Crystal & Space group & System & Theory & Remark & Result \\
\hline
YTiZr & P3m1 & on the lattice of YScZr & DFT-r2SCAN & - & lowest optical phonon at the zone centre (negative if imaginary) 51.91 cm⁻¹ \\
ZnIn2Se2S2 & P1 & - & r²SCAN+rVV10 & - & shear modulus 20.6 GPa; Young's modulus 52.7 GPa; Poisson ratio 0.28; density 4.86 g/cm³; hydrostatic bulk modulus 39.9 GPa; universal anisotropy index 1.4 \\
Zr$_3$Mn$_2$In & P4/mmm & - & DFT-r2SCAN & - & volume 20.1 Å³ per atom \\
YGa$_3$N$_4$ & Cm & - & DFT-HSE06 & - & theoretical band gap 2.51 eV \\
Ge$_5$C$_3$ & P-4m2 & - & WC & - & formation energy 1.06 eV per atom \\
BiMnPa$_2$O$_8$ & I-4 & - & DFT-r2SCAN & - & effective density of valence states at 300 K 4.7e+19 per cm³; distance to the next valence band of its spin 0.11 eV; distance to the valence top of the other spin 0.59 eV \\
gold trichloride (AuCl$_3$) & P2$_1$/c & [100] axis strained uniaxially by -1.5% & r²SCAN+D3(BJ) & - & uniaxial stress, positive in tension -0.241 GPa \\
C$_{12}$H$_{13}$N$_2$O$_8$V & P-1 & - & r²SCAN+rVV10 & - & theoretical band gap 3.31 eV \\
monoclinic zirconium oxide & P2$_1$/c & N on the O site neighboring Nb on the Zr site & DFT-r2SCAN & - & lowest energy found relative to the nearest pair (charge 0, 3.88 Å apart) 0.41 eV; lowest energy found relative to the nearest pair (charge 0, 4.05 Å apart) 0.43 eV; lowest energy found relative to the nearest pair (charge 0, 4.27 Å apart) 0.43 eV; lowest energy found relative to the nearest pair (charge 0, 4.4 Å apart) 0.45 eV; lowest energy found relative to the nearest pair (charge 0, 4.47 Å apart) 0.42 eV; lowest energy found relative to the nearest pair (charge 0, 4.52 Å apart) 0.35 eV \\
Tl$_4$Ni$_7$(PO$_4$)$_6$ & Cm & - & DFT-HSE06 & - & theoretical least direct gap 4.29 eV; theoretical band gap with spin-orbit coupling 4.13 eV \\
Mg$_2$PbSnSe$_4$ & P2/m & - & DFT-PBEsol & - & bulk modulus 59 GPa \\
Y$_3$As$_2$Bi & P-3m1 & P3m1-type order, 33% pairs of dissimilar atoms & DFT (LDA) & - & theoretical band gap 0.00 eV \\
Pd$_3$Sn (100) (Pm-3m) on Ca$_4$Sb$_2$O (001) (I4/mmm) & - & - & r²SCAN+rVV10 with HSE06 band edges & this method failed a lab check: a barrier's change between two metals on one substrate & electron barrier 0.626 eV; hole barrier 0.739 eV \\
VWMo2 & Fm-3m & - & PBEsol with spin–orbit coupling & - & phonon energy below which half of the resistivity at 77 K lies 23 meV \\
NiCo$_2$Sn$_2$ & P-6m2 & - & PET-OMat-S (machine-learned potential) & not the ground state & volume 15.7 Å³ per atom \\
ZnAl$_4$As$_4$Se & R3m & - & DFT-r2SCAN & - & r2SCAN gap without the coupling 1.84 eV \\
L10 manganese aluminum & - & dilute Ga impurity & DFT-r2SCAN & it replaces Al; with a chemical potential of -0.6 eV for the replaced atom & heat of solution from its element -0.43 eV \\
LaTh$_2$Sb$_3$Te (2 2 -1) surface & Cc & - & r²SCAN+rVV10 & - & surface energy 1.02 J/m² \\
Fe$_6$GaTl & P4/mmm & - & PBEsol+DMFT & - & largest lasting moment of a d shell in the paramagnet 2.066 μB; largest instantaneous moment of a d shell 2.454 μB \\
Sr$_2$Ir$_2$Sn (0 1 0) surface & C2/c & 9.1 Å thick layer & DFT-HSE06 & - & density of states within about 0.2 eV of the Fermi level 0.379 states/eV per atom \\
NbFeNiAl & F-43m & - & DFT-r2SCAN & - & plasma frequency 1.73 eV; rms Fermi velocity 2.87 ×10⁵ m/s; resistivity times mean free path 49.0 ×10⁻¹⁶ Ω m²; spin polarisation of current 100 % \\
Zr$_4$CuAg & P4/mmm & - & DFT-r2SCAN & - & elastic constant (C11) 176 GPa; elastic constant (C12) 58.9 GPa; elastic constant (C13) 95.1 GPa; elastic constant (C33) 144 GPa; elastic constant (C44) 66.6 GPa; elastic constant (C66) 30.9 GPa \\
YRuRhGe$_2$ & I-4m2 & - & DFT-r2SCAN & - & resistivity times mean free path along worst axis 20.6 ×10⁻¹⁶ Ω m² \\
C$_7$H$_5$N$_3$S$_2$ & P2$_1$/c & - & r²SCAN+rVV10 & - & hole mass (along b) 3.2 m_e; hole mass (at 17° from c) 9.6 m_e; hole mass (at 17° from the normal to the bc plane) 23 m_e \\